crystal  space group  theory  unit cell volume (Z = 4) [Å³]  volume per atom [Å³]
Ag2CrO4  Pnma  vdW-DF3-opt2  383.0  13.68